DFT results

RbYHg2F8 (C2/m) by DFT-r2SCAN → effective mass of electrons at an angle of 25° to [101] 0.70 m_e, conduction-band effective mass normal to that direction 0.62 m_e
monoclinic CsRbNaF3 (P2_1/m, #11) by DFT-r2SCAN → electron effective mass along a direction 10° from the reciprocal axis c* 0.45 m_e, electron effective mass at 10° from the a axis 0.52 m_e, electron effective mass along the b axis 0.53 m_e
bulk Janus 2H-MoSeS by r2SCAN+rVV10 → in-plane electron effective mass m*_ab 0.67 m_e, electron effective mass m_e* along the c direction 0.59 m_e
Ac2PH2Cl (P-3m1) by DFT-r2SCAN → in-plane electron effective mass m*_ab 0.43 m_e, electron effective mass m_e* along the c direction 0.42 m_e